Simulation summary

Na4OsN3 (Cc), 189Os Mössbauer spectrum / DFT (r2SCAN) / Os Mössbauer isomer shift with respect to the ¹⁸⁹Ir source -3.16 mm/s
OsK2COBr5 (Pnma), Mössbauer hyperfine parameters of 189Os / r2SCAN+rVV10 / Os Mössbauer isomer shift with respect to the ¹⁸⁹Ir source 0.62 mm/s
Tl2Pb2OsO6 (thallium lead osmium oxide) (C2/m), Mössbauer hyperfine parameters of 189Os / DFT (r2SCAN) / Os Mössbauer isomer shift with respect to the ¹⁸⁹Ir source -0.65 mm/s
HfOsAs (hafnium osmium arsenide) (P-62m), Mössbauer hyperfine parameters of 189Os / DFT (r2SCAN) / Os Mössbauer isomer shift with respect to the ¹⁸⁹Ir source 0.73 mm/s
CaLa6OsI12 (R-3), 189Os Mössbauer spectrum / r2SCAN+rVV10 / Os Mössbauer isomer shift with respect to the ¹⁸⁹Ir source -3.09 mm/s